Simulation summary

Compound; Symmetry; Functional; Result
Y₄GaSi₃ (yttrium gallium silicide); Cm; GGA-PBEsol; unit-cell volume (16 atoms) 345.2 Å³
MgZnO₂ (magnesium zinc oxide); C2/m; PBEsol+U; unit-cell volume (16 atoms) 147.6 Å³
Hf2TaNbC4; I4/mmm; PET-OMAD-S (machine-learned potential); unit-cell volume (32 atoms) 369.4 Å³
NbMoAl2; P4mm; HISS; unit-cell volume (Z = 1) 64.42 Å³